Computed values

Compound; Space group; Functional; Remark; Result
monoclinic KLa2NbO6; C2/m, monoclinic; HSE06; -; magnetic moment 0.00 μB/formula unit
rhombohedral Tb2CoOs3; R-3m, rhombohedral; r²SCAN; 4f moments left out; total magnetic moment 1.15 μB/formula unit
monoclinic ZnAlGeN3; P21, monoclinic; r²SCAN; -; magnetic moment 0.00 μB/formula unit
La2Rh4CoNiB2; I4/mmm; GGA-PBEsol; -; total magnetic moment 0.47 μB per formula unit